When P-3m1 CaCd2As2(0001) on P63/mmc WSe2(0001) is calculated with r2SCAN+rVV10, the work of separation W_sep is 0.415 J m-2, the minimum interfacial distance is 2.96 Å and the interface dipole (ID) is 0.121 eV.